Simulation summary

With SCAN, we obtain for Al2 Ga1 Hf1 [I4/mmm, #139] a unit cell volume (Z = 2) of 134.4 Å³.

With r²SCAN+rVV10, we obtain for BiInTe3 [C2/m] a unit-cell volume of 663.8 Å³ and a number of atoms in the cell of 20.

Calculations on β-K3AlF6 [I4/m, #87] with HSE06 hybrid DFT yield a unit-cell volume of 1550 Å³ and a number of atoms in the cell of 100.

With rVV10+SOC, we obtain for Ir3 Nb1 [P63/mmc, #194] a unit-cell volume (8 atoms) of 123.9 Å³ and a volume per atom of 15.48 Å³.

Calculations on Ag1 Cd1 In2 Sr2 [Cm, #8] with DFT (PBEsol) yield a conventional cell volume of 327.6 Å³ and a number of atoms in the cell of 12.

Calculations on antifluorite Li2Te [Fm-3m] with DFT (PBEsol) yield a cell volume V (12 atoms) of 268.0 Å³.

With DFT (PBEsol), we obtain for ScZrGa2Ge2 [Amm2] a conventional cell volume of 209.0 Å³ and a number of formula units Z of 2.

With r2SCAN meta-GGA, we obtain for Mg2 S1 Se2 Te3 Zn4 [Pm, #6] a volume of the unit cell (12 atoms) of 316.0 Å³.

With DFT (PBE), we obtain for Cr1 Li1 S2 [P-3m1, #164] (remark: not the ground state) a cell volume (4 atoms) of 64.06 Å³.

With r2SCAN meta-GGA, we obtain for K2 Te2 Zn1 [Ibam, #72] a unit cell volume of 713.9 Å³ and a number of atoms in the cell of 20.

With SevenNet-0+D3(BJ) (machine-learned potential), we obtain for Al1 Ga3 O8 Rb4 [P-4m2, #115] a unit cell volume of 287.0 Å³, a number of formula units Z of 1 and a volume per atom of 17.94 Å³.

With DFT-LDA, we obtain for Bi1 Na1 Se2 [P4/mmm, #123] a unit cell volume (4 atoms) of 100.4 Å³ and a volume per atom of 25.11 Å³.

Calculations on C16H14O6 [Pba2, #32] with r²SCAN+rVV10 yield a unit cell volume (Z = 2) of 633.6 Å³ and a volume per atom of 8.800 Å³.

Calculations on Al2 La1 O6 Sc1 [R32, #155] with DFT (PBE) yield a unit-cell volume (hexagonal axes, 30 atoms) of 315.6 Å³.

With PET-OMAD-S (machine-learned potential), we obtain for C3 Ta2 V2 [R3m, #160] a volume of the conventional unit cell (hexagonal axes) of 228.5 Å³, a number of formula units Z of 3 and a volume per atom of 10.88 Å³.

With r²SCAN+rVV10, we obtain for F6 In1 Sb1 [R-3, #148] a volume of the conventional unit cell (hexagonal axes, 24 atoms) of 367.2 Å³.

Calculations on Li2 O3 Pb1 [C2/c, #15] with HSE06 hybrid DFT yield a unit cell volume (24 atoms) of 254.9 Å³ and a volume per atom of 10.62 Å³.

With r²SCAN+rVV10, we obtain for Cl6 Nb1 Rb1 [R-3, #148] a unit-cell volume (hexagonal axes, Z = 3) of 642.5 Å³ and a volume per atom of 26.77 Å³.

With r²SCAN0, we obtain for rhombohedral TiF3 a volume of the unit cell (hexagonal axes) of 342.5 Å³ and a number of formula units Z of 6.

Calculations on Cd2 Se2 Te1 Zn1 [I-4m2, #119] with DFT (PBEsol) yield a unit-cell volume of 334.9 Å³, a number of atoms in the cell of 12 and a volume per atom of 27.91 Å³.

Calculations on YPt2Cu2 [I4/mmm] with MACE-MPA-0 (machine-learned potential) yield a conventional cell volume of 175.8 Å³ and a number of atoms in the cell of 10.

With DFT (PBEsol), we obtain for Ge4 Si1 Sn3 [Pm, #6] a unit cell volume of 212.7 Å³, a number of formula units Z of 1 and a volume per atom of 26.59 Å³.

Calculations on Ag5 Au1 Sb4 Sn4 [P-1, #2] with DFT (PBEsol) (remark: doubtful: the cells may differ in a second way, such as a distortion that only some of them made, so their differences needn't come from the stated change) yield a unit cell volume of 327.8 Å³ and a number of atoms in the cell of 14.

With DFT (PBE), we obtain for Bi-I a volume of the conventional unit cell (hexagonal axes, 6 atoms) of 220.3 Å³.

Calculations on Ga2GeO5 [Cmcm] with HISS yield a unit-cell volume (Z = 4) of 335.1 Å³.

With PET-OMat-S (machine-learned potential), we obtain for Li2 S2 Sr1 [P-3m1, #164] a cell volume V of 102.8 Å³ and a number of atoms in the cell of 5.

Calculations on Ru2 Si2 U1 [I4/mmm, #139] with HSE06 hybrid DFT yield a unit cell volume of 164.4 Å³ and a number of formula units Z of 2.

Calculations on Ni1 Ru3 Si8 [Pm-3m, #221] with PET-OMat-S (machine-learned potential) yield a volume of the unit cell of 177.9 Å³ and a number of atoms in the cell of 12.

With r2SCAN meta-GGA, we obtain for Ge2 Pd5 [C2/c, #15] a unit cell volume (Z = 4) of 430.1 Å³.

Calculations on In2 Nb1 S6 Ta2 [P-62m, #189] with r²SCAN+rVV10 yield a volume of the conventional unit cell (11 atoms) of 230.1 Å³ and a volume per atom of 20.92 Å³.

With HISS, we obtain for Au5 Ni1 [Cmmm, #65] a volume of the unit cell of 196.2 Å³ and a number of atoms in the cell of 12.

With MACE-MPA-0 (machine-learned potential), we obtain for Au1 Ca4 Zn1 [P4/mmm, #123] a volume of the conventional unit cell (Z = 1) of 181.9 Å³.